Calculated properties

Ca3Fe3O8 [Cm] by r2SCAN+U -> unit cell volume 327.0 Å³, number of formula units Z 2
B2 YZn [Pm-3m, No. 221] by PET-MAD-S 1.6 (machine-learned potential) -> unit cell volume 45.43 Å³, number of formula units Z 1